Computed values

orthorhombic KNa$_2$GaO$_3$ (Pnma) / DFT-r2SCAN / electron Frohlich coupling: 3.41 / electron polaron binding: 138 meV / electron polaron mass: 0.82 m_e / hole Frohlich coupling: 9.00 / mean longitudinal polar phonon: 39 meV
K4HgP2 (R-3m) / r²SCAN+rVV10 and r²SCAN / electron Frohlich coupling: 1.32 / electron polaron binding: 30 meV / electron polaron mass: 0.39 m_e / hole Frohlich coupling: 4.25 / hole polaron binding: 101 meV / mean longitudinal polar phonon: 22 meV
Ca2ZnAsP (Cmc21) / DFT-r2SCAN / electron Frohlich coupling: 0.727 / electron polaron binding: 24 meV / electron polaron mass: 0.41 m_e / hole Frohlich coupling: 0.787 / hole polaron binding: 26 meV / hole polaron mass: 0.51 m_e
quartz-type BAsO4 (P3121) / DFT-r2SCAN / electron Frohlich coupling: 1.69 / electron polaron binding: 170 meV / electron polaron mass: 0.87 m_e / mean longitudinal polar phonon: 98 meV
trigonal LiMgAlH$_6$ (P321) / DFT-r2SCAN / electron Frohlich coupling: 1.13 / electron polaron binding: 147 meV / electron polaron mass: 0.52 m_e / mean longitudinal polar phonon: 128 meV
AgSc5S8 (F-43m) / DFT-r2SCAN / electron Frohlich coupling: 1.20 / electron polaron binding: 54 meV / electron polaron mass: 0.91 m_e / hole Frohlich coupling: 1.84 / hole polaron binding: 84 meV / mean longitudinal polar phonon: 44 meV
thenardite-type Cd$_2$SiO$_4$ / DFT-r2SCAN / electron Frohlich coupling: 1.68 / electron polaron binding: 90 meV / electron polaron mass: 0.43 m_e / hole Frohlich coupling: 4.26 / hole polaron binding: 240 meV / hole polaron mass: 6.1 m_e
monoclinic LaAsO$_3$ (P2$_1$/m) / DFT-r2SCAN / electron Frohlich coupling: 3.17 / electron polaron binding: 155 meV / electron polaron mass: 2.1 m_e / hole Frohlich coupling: 4.18 / hole polaron binding: 202 meV / mean longitudinal polar phonon: 47 meV
monoclinic Ca$_3$Zr$_2$SnN$_6$ (C2/m) / DFT-r2SCAN / electron Frohlich coupling: 1.07 / electron polaron binding: 77 meV / electron polaron mass: 0.54 m_e / hole Frohlich coupling: 1.35 / hole polaron binding: 97 meV / hole polaron mass: 1.1 m_e
CsNH2SO3 (P21/c) / DFT-r2SCAN / electron Frohlich coupling: 4.24 / electron polaron binding: 122 meV / electron polaron mass: 1.4 m_e / hole Frohlich coupling: 17.3 / mean longitudinal polar phonon: 27 meV
triclinic CdCON$_2$H$_4$Cl$_2$ (P$\bar{1}$) / r²SCAN+rVV10 and r²SCAN / electron Frohlich coupling: 2.71 / electron polaron binding: 109 meV / electron polaron mass: 1.0 m_e / mean longitudinal polar phonon: 39 meV
tetragonal ordered In$_{0.5}$Al$_{0.5}$P (I$\bar{4}$2d) / DFT-r2SCAN / electron Frohlich coupling: 0.316 / electron polaron binding: 15 meV / electron polaron mass: 0.38 m_e / hole Frohlich coupling: 0.404 / hole polaron binding: 19 meV / mean longitudinal polar phonon: 46 meV